Simulation summary

In$_4$N$_3$P in Pm by HISS -> calculated E$_{gap}$ (HOMO-LUMO) 0.145 eV